Calculated properties

Na₃Nb₂S₁₁ (space group C2/c, No. 15)
functional: r2SCAN
remark: doubtful: it includes the strain energy of another functional's geometry
formation enthalpy: -0.90 eV/atom

Ca₄IrPd (space group C2/c, No. 15)
functional: r2SCAN
bare Drude plasma energy: 2.73 eV
smallest eigenvalue of the unscreened plasma frequency tensor: 2.18 eV
lowest-energy plasmon: 8.96 eV
quasi-static Q_LSPR (−ε1/ε2) at 633 nm: 0.28
αs (opaque sample): 44 %
luminous transmittance T_lum for a 10 nm thin film: 41 %

LaPt2In (space group R-3m)
functional: r2SCAN
electric field gradient Vzz at La: -9.11 ×10²¹ V/m²
quadrupole asymmetry parameter for lanthanum: 0.00
abs(CQ) for La: 45.4 MHz
La NQR frequency ν_NQR (highest line): 9.73 MHz
electric field gradient Vzz at In: 18.9 ×10²¹ V/m²
quadrupole asymmetry parameter for indium: 0.00

Ni₃Cu (space group I4/mmm, No. 139)
functional: r2SCAN
max. atomic moment: 0.75 μ_B
magnetisation μ0M: 0.52 T
absolute spin polarisation at the Fermi level: 63 %
ferromagnetic stabilization energy relative to the lowest competing magnetic order: 55.3 meV per magnetic atom

Nb₃MoN₄ (space group P6̄m2, No. 187)
functional: r2SCAN
DOS within ~0.4 eV of EF: 0.304 states/eV per atom

Fe5(PO4)4 (space group P-1)
functional: HSE06, on the structure from r2SCAN+U, of the electrons alone, at long wavelengths
refractive index: 1.825
optical birefringence: 0.058

C₅H₅BBrF₄N (space group C2/c, No. 15)
functional: r2SCAN+rVV10
hole effective mass at 18° from the c* axis: 1.4 m₀
hole effective mass at 18° from the a axis: 16 m₀

FeCr₂V₃(PO₄)₆ (space group P1, No. 1)
functional: r2SCAN+U shifted to the HSE06 gap
calculated E_onset − Eg: 0.09 eV
direct absorption onset at α = 10 μm⁻¹: 3.82 eV
α at 589 nm (direct transitions only): 0.00 per μm
theoretical maximum power conversion efficiency of a 0.5 μm thick solar cell from direct absorption: 11.9 %

C₂SO₄F₄ (space group P2₁/c, No. 14)
functional: diffusion Monte Carlo on cohesion (with LDA's fixed nodes, against r2SCAN+rVV10)
DMC correction to E_coh: -0.13 eV/atom

Ta₆Mo (space group C2/m, No. 12)
functional: r2SCAN
DOS at the Fermi level (SOC included): 1.06 per eV per atom

rock-salt scandium monoselenide, spin-unpolarized
functional: r2SCAN
formation enthalpy: -1.80 eV/atom

stannite Cu₂HgSnS₄, Sn vacancy
functional: r2SCAN with HSE06 band edges
number of unpaired electrons (q = +2): 0.00
number of unpaired electrons (q = +1): 1
number of unpaired electrons (q = -1): 1
number of unpaired electrons (q = -2): 0.00